Simulation summary

Compound & Symmetry & System & Theory & Remark & Result \\
\hline
scheelite-type SrMoO4 & I41/a & electrons & HSE06+SOC & - & Seebeck coefficient at 900 K (doping 1e+18 per cm³) -782 μV/K; Seebeck coefficient at 900 K (doping 1e+19 per cm³) -584 μV/K; Seebeck coefficient at 900 K (doping 1e+20 per cm³) -387 μV/K; Seebeck coefficient at 900 K (doping 1e+21 per cm³) -200 μV/K \\
Ag2 Si1 Te4 Zn1 & No. 121 & mobile electrons & r2SCAN+SOC & The undoped crystal's own electrons and holes change the coefficient by 10 μV/K or more up to 10¹⁸ per cm³ at 600 K and up to 10¹⁹ at 900 K, and the second set's often at heavier doping and lower temperature too. Those values hang on the gap, and on giving electrons and holes the same relaxation time. r2SCAN usually makes a gap too narrow. HSE06 gives these bands a gap of 0.75 eV & Seebeck coefficient at 900 K (doping 1e+18 per cm³) -181 μV/K; Seebeck coefficient at 900 K (doping 1e+19 per cm³) -280 μV/K; Seebeck coefficient at 900 K (doping 1e+20 per cm³) -173 μV/K \\
Cs1 F6 Sb1 & No. 148 & valence-band holes & r2SCAN+SOC & The holes are so heavy that they may hop rather than move in bands, which the calculation assumes & Seebeck coefficient at 900 K (doping 1e+18 per cm³) 940 μV/K; Seebeck coefficient at 900 K (doping 1e+19 per cm³) 742 μV/K; Seebeck coefficient at 900 K (doping 1e+20 per cm³) 544 μV/K; Seebeck coefficient at 900 K (doping 1e+21 per cm³) 344 μV/K \\
weberite (Na$_{2}$MgAlF$_{7}$) & - & mobile electrons & HSE06+SOC & - & Seebeck coefficient at 900 K (doping 1e+18 per cm³) -565 μV/K; Seebeck coefficient at 900 K (doping 1e+19 per cm³) -368 μV/K; Seebeck coefficient at 900 K (doping 1e+20 per cm³) -181 μV/K \\
Pt1 Rb2 Te2 & No. 71 & valence-band holes & HSE06+SOC & - & Seebeck coefficient at 900 K (doping 1e+18 per cm³) 736 μV/K; Seebeck coefficient at 900 K (doping 1e+19 per cm³) 539 μV/K; Seebeck coefficient at 900 K (doping 1e+20 per cm³) 344 μV/K; Seebeck coefficient at 900 K (doping 1e+21 per cm³) 171 μV/K \\
MgZn(SO4)2 & P21/c & holes & HSE06+SOC & - & Seebeck coefficient at 900 K (doping 1e+18 per cm³) 845 μV/K; Seebeck coefficient at 900 K (doping 1e+19 per cm³) 647 μV/K; Seebeck coefficient at 900 K (doping 1e+20 per cm³) 448 μV/K; Seebeck coefficient at 900 K (doping 1e+21 per cm³) 250 μV/K \\
La2 O7 Sc1 Ta1 & No. 74 & valence-band holes & r2SCAN+SOC & - & Seebeck coefficient at 900 K (doping 1e+18 per cm³) 770 μV/K; Seebeck coefficient at 900 K (doping 1e+19 per cm³) 571 μV/K; Seebeck coefficient at 900 K (doping 1e+20 per cm³) 374 μV/K; Seebeck coefficient at 900 K (doping 1e+21 per cm³) 181 μV/K \\
ordered MoTe$_{0.5}$SeS$_{0.5}$ & No. 156 & valence-band holes & r2SCAN+SOC & The undoped crystal's own electrons and holes change the coefficient by 10 μV/K or more up to 10²⁰ per cm³ at 300 K, up to 10²⁰ at 600 K and up to 10²¹ at 900 K, and the second set's often at heavier doping and lower temperature too. Those values hang on the overlap, and on giving electrons and holes the same relaxation time. r2SCAN can close a real gap. HSE06 gives these bands no gap & Seebeck coefficient at 900 K (doping 1e+18 per cm³) 3 μV/K; Seebeck coefficient at 900 K (doping 1e+19 per cm³) 5 μV/K; Seebeck coefficient at 900 K (doping 1e+20 per cm³) 24 μV/K; Seebeck coefficient at 900 K (doping 1e+21 per cm³) 60 μV/K \\
corundum-type Mg$_{4}$Ta$_{2}$O$_{9}$ & No. 165 & valence-band holes & HSE06+SOC & - & Seebeck coefficient at 900 K (doping 1e+18 per cm³) 822 μV/K; Seebeck coefficient at 900 K (doping 1e+19 per cm³) 624 μV/K; Seebeck coefficient at 900 K (doping 1e+20 per cm³) 426 μV/K; Seebeck coefficient at 900 K (doping 1e+21 per cm³) 230 μV/K \\
LaTiAsO2 & Cmcm & electrons & r2SCAN+SOC & The undoped crystal's own electrons and holes change the coefficient by 10 μV/K or more up to 10¹⁹ per cm³ at 300 K, up to 10²⁰ at 600 K and up to 10²⁰ at 900 K, and the second set's often at heavier doping and lower temperature too. Those values hang on the overlap, and on giving electrons and holes the same relaxation time. r2SCAN can close a real gap. HSE06 gives these bands a gap of 0.04 eV & Seebeck coefficient at 900 K (doping 1e+18 per cm³) -18 μV/K; Seebeck coefficient at 900 K (doping 1e+19 per cm³) -27 μV/K; Seebeck coefficient at 900 K (doping 1e+20 per cm³) -92 μV/K; Seebeck coefficient at 900 K (doping 1e+21 per cm³) -69 μV/K \\
Al2 Ca3 P4 & No. 15 & mobile electrons & r2SCAN+SOC & - & Seebeck coefficient at 900 K (doping 1e+18 per cm³) -674 μV/K; Seebeck coefficient at 900 K (doping 1e+19 per cm³) -476 μV/K; Seebeck coefficient at 900 K (doping 1e+20 per cm³) -287 μV/K; Seebeck coefficient at 900 K (doping 1e+21 per cm³) -138 μV/K \\
Ag1 Al1 Se4 Zn2 & No. 121 & mobile electrons & HSE06+SOC & - & Seebeck coefficient at 900 K (doping 1e+18 per cm³) -398 μV/K; Seebeck coefficient at 900 K (doping 1e+19 per cm³) -209 μV/K; Seebeck coefficient at 900 K (doping 1e+20 per cm³) -72 μV/K \\
Ca2 O5 W1 & No. 5 & mobile electrons & r2SCAN+SOC & - & Seebeck coefficient at 900 K (doping 1e+18 per cm³) -786 μV/K; Seebeck coefficient at 900 K (doping 1e+19 per cm³) -588 μV/K; Seebeck coefficient at 900 K (doping 1e+20 per cm³) -390 μV/K; Seebeck coefficient at 900 K (doping 1e+21 per cm³) -194 μV/K \\
KCu3Te2 & C2/m & holes & r2SCAN+SOC & The undoped crystal's own electrons and holes change the coefficient by 10 μV/K or more up to 10¹⁸ per cm³ at 900 K, and the second set's often at heavier doping and lower temperature too. Those values hang on the gap, and on giving electrons and holes the same relaxation time. r2SCAN usually makes a gap too narrow. HSE06 gives these bands a gap of 1.28 eV & Seebeck coefficient at 900 K (doping 1e+19 per cm³) 443 μV/K; Seebeck coefficient at 900 K (doping 1e+20 per cm³) 252 μV/K; Seebeck coefficient at 900 K (doping 1e+21 per cm³) 88 μV/K \\
O8 Pb1 Rb2 Se2 & No. 166 & mobile electrons & HSE06+SOC & - & Seebeck coefficient at 900 K (doping 1e+18 per cm³) -672 μV/K; Seebeck coefficient at 900 K (doping 1e+19 per cm³) -475 μV/K; Seebeck coefficient at 900 K (doping 1e+20 per cm³) -281 μV/K; Seebeck coefficient at 900 K (doping 1e+21 per cm³) -113 μV/K \\
double perovskite La$_{2}$MgTiO$_{6}$ & - & valence-band holes & HSE06+SOC & - & Seebeck coefficient at 900 K (doping 1e+18 per cm³) 838 μV/K; Seebeck coefficient at 900 K (doping 1e+19 per cm³) 640 μV/K; Seebeck coefficient at 900 K (doping 1e+20 per cm³) 442 μV/K; Seebeck coefficient at 900 K (doping 1e+21 per cm³) 251 μV/K \\
C1 Cd1 N2 & No. 166 & valence-band holes & HSE06+SOC & - & Seebeck coefficient at 900 K (doping 1e+18 per cm³) 811 μV/K; Seebeck coefficient at 900 K (doping 1e+19 per cm³) 613 μV/K; Seebeck coefficient at 900 K (doping 1e+20 per cm³) 414 μV/K; Seebeck coefficient at 900 K (doping 1e+21 per cm³) 217 μV/K \\
BiInSe2 & C2/m & electrons & HSE06+SOC & - & Seebeck coefficient at 900 K (doping 1e+18 per cm³) 26 μV/K; Seebeck coefficient at 900 K (doping 1e+19 per cm³) 24 μV/K; Seebeck coefficient at 900 K (doping 1e+20 per cm³) -8 μV/K; Seebeck coefficient at 900 K (doping 1e+21 per cm³) -42 μV/K \\
Nb1 O4 Y1 & No. 13 & mobile electrons & r2SCAN+SOC & - & Seebeck coefficient at 900 K (doping 1e+18 per cm³) -796 μV/K; Seebeck coefficient at 900 K (doping 1e+19 per cm³) -598 μV/K; Seebeck coefficient at 900 K (doping 1e+20 per cm³) -400 μV/K; Seebeck coefficient at 900 K (doping 1e+21 per cm³) -207 μV/K \\
F8 Sb1 Y1 & No. 11 & valence-band holes & HSE06+SOC & The holes are so heavy that they may hop rather than move in bands, which the calculation assumes & Seebeck coefficient at 900 K (doping 1e+18 per cm³) 836 μV/K; Seebeck coefficient at 900 K (doping 1e+19 per cm³) 638 μV/K; Seebeck coefficient at 900 K (doping 1e+20 per cm³) 439 μV/K; Seebeck coefficient at 900 K (doping 1e+21 per cm³) 237 μV/K \\
CaBi2Ta2O9 & Cmc21 & electrons & r2SCAN+SOC & - & Seebeck coefficient at 900 K (doping 1e+18 per cm³) -688 μV/K; Seebeck coefficient at 900 K (doping 1e+19 per cm³) -490 μV/K; Seebeck coefficient at 900 K (doping 1e+20 per cm³) -297 μV/K; Seebeck coefficient at 900 K (doping 1e+21 per cm³) -130 μV/K \\
O10 Sn1 Ti4 & No. 2 & mobile electrons & HSE06+SOC & - & Seebeck coefficient at 900 K (doping 1e+18 per cm³) -753 μV/K; Seebeck coefficient at 900 K (doping 1e+19 per cm³) -555 μV/K; Seebeck coefficient at 900 K (doping 1e+20 per cm³) -359 μV/K; Seebeck coefficient at 900 K (doping 1e+21 per cm³) -181 μV/K \\
Ga3 N5 Sr3 & No. 2 & mobile electrons & r2SCAN+SOC & - & Seebeck coefficient at 900 K (doping 1e+18 per cm³) -453 μV/K; Seebeck coefficient at 900 K (doping 1e+19 per cm³) -260 μV/K; Seebeck coefficient at 900 K (doping 1e+20 per cm³) -101 μV/K \\
K2 Se3 & No. 36 & mobile electrons & HSE06+SOC & - & Seebeck coefficient at 900 K (doping 1e+18 per cm³) -613 μV/K; Seebeck coefficient at 900 K (doping 1e+19 per cm³) -416 μV/K; Seebeck coefficient at 900 K (doping 1e+20 per cm³) -222 μV/K; Seebeck coefficient at 900 K (doping 1e+21 per cm³) -56 μV/K \\
Ca1 O4 Rh2 & No. 227 & mobile electrons & HSE06+SOC & - & Seebeck coefficient at 900 K (doping 1e+18 per cm³) -771 μV/K; Seebeck coefficient at 900 K (doping 1e+19 per cm³) -573 μV/K; Seebeck coefficient at 900 K (doping 1e+20 per cm³) -375 μV/K; Seebeck coefficient at 900 K (doping 1e+21 per cm³) -185 μV/K \\
SrSnTa2O7 & I-4m2 & holes & r2SCAN+SOC & The undoped crystal's own electrons and holes change the coefficient by 10 μV/K or more up to 10¹⁸ per cm³ at 600 K and up to 10¹⁹ at 900 K, and the second set's often at heavier doping and lower temperature too. Those values, of which some even have their sign reversed, hang on the gap, and on giving electrons and holes the same relaxation time. r2SCAN usually makes a gap too narrow. HSE06 gives these bands a gap of 1.33 eV & Seebeck coefficient at 900 K (doping 1e+18 per cm³) -74 μV/K; Seebeck coefficient at 900 K (doping 1e+19 per cm³) 385 μV/K; Seebeck coefficient at 900 K (doping 1e+20 per cm³) 244 μV/K; Seebeck coefficient at 900 K (doping 1e+21 per cm³) 64 μV/K \\
S2 Y1 & No. 12 & mobile electrons & HSE06+SOC & - & Seebeck coefficient at 900 K (doping 1e+18 per cm³) -624 μV/K; Seebeck coefficient at 900 K (doping 1e+19 per cm³) -428 μV/K; Seebeck coefficient at 900 K (doping 1e+20 per cm³) -251 μV/K; Seebeck coefficient at 900 K (doping 1e+21 per cm³) -139 μV/K \\
Zn2Sn2As3P & C2 & holes & HSE06+SOC & - & Seebeck coefficient at 900 K (doping 1e+18 per cm³) 614 μV/K; Seebeck coefficient at 900 K (doping 1e+19 per cm³) 425 μV/K; Seebeck coefficient at 900 K (doping 1e+20 per cm³) 242 μV/K; Seebeck coefficient at 900 K (doping 1e+21 per cm³) 103 μV/K \\
ordered Hf$_{0.25}$Zr$_{0.75}$S$_{2}$ & No. 166 & mobile electrons & r2SCAN+SOC & The undoped crystal's own electrons and holes change the coefficient by 10 μV/K or more up to 10¹⁸ per cm³ at 900 K, and the second set's often at heavier doping and lower temperature too. Those values hang on the gap, and on giving electrons and holes the same relaxation time. r2SCAN usually makes a gap too narrow. HSE06 gives these bands a gap of 1.60 eV & Seebeck coefficient at 900 K (doping 1e+18 per cm³) -635 μV/K; Seebeck coefficient at 900 K (doping 1e+19 per cm³) -499 μV/K; Seebeck coefficient at 900 K (doping 1e+20 per cm³) -305 μV/K; Seebeck coefficient at 900 K (doping 1e+21 per cm³) -131 μV/K \\
Al1 N1 O1 Zn1 & No. 29 & valence-band holes & r2SCAN+SOC & - & Seebeck coefficient at 900 K (doping 1e+18 per cm³) 786 μV/K; Seebeck coefficient at 900 K (doping 1e+19 per cm³) 588 μV/K; Seebeck coefficient at 900 K (doping 1e+20 per cm³) 390 μV/K; Seebeck coefficient at 900 K (doping 1e+21 per cm³) 192 μV/K \\
BaGa2Sb2O7 & R32 & holes & HSE06+SOC & - & Seebeck coefficient at 900 K (doping 1e+18 per cm³) 755 μV/K; Seebeck coefficient at 900 K (doping 1e+19 per cm³) 557 μV/K; Seebeck coefficient at 900 K (doping 1e+20 per cm³) 362 μV/K; Seebeck coefficient at 900 K (doping 1e+21 per cm³) 183 μV/K \\
In2 S6 Zn3 & No. 156 & valence-band holes & HSE06+SOC & - & Seebeck coefficient at 900 K (doping 1e+18 per cm³) 235 μV/K; Seebeck coefficient at 900 K (doping 1e+19 per cm³) 426 μV/K; Seebeck coefficient at 900 K (doping 1e+20 per cm³) 236 μV/K; Seebeck coefficient at 900 K (doping 1e+21 per cm³) 52 μV/K \\